Computed values

- MoGeAs (C2/m), temperature: 300: Boltzmann equation in the hybrid HSE06 mean ratio of phonon linewidth to phonon frequency at 300 K from the Boltzmann equation with HSE06 force constants 0.37 %, fractional contribution of the wave-like channel to κ_ph at T = 300 K (BTE, HSE06 force constants) 0.56 %